First-principles data

Cd$_{2}$HgS$_{2}$Se (P3m1)
functional: r2SCAN
Hill-averaged shear modulus G$_{H}$: 15.62 GPa
modulus of elasticity (Hill average): 42.94 GPa
elastic stiffness constant C$_{11}$: 83.45 GPa
elastic stiffness constant C$_{12}$: 46.00 GPa
elastic stiffness constant C$_{13}$: 41.37 GPa

AuFO (R-3), S dopant on an O site (S$_\text{O}$)
functional: r2SCAN with HSE06 band edges
no. of unpaired electrons for defect charge +1: 1
no. of unpaired electrons for defect charge 0: 0.00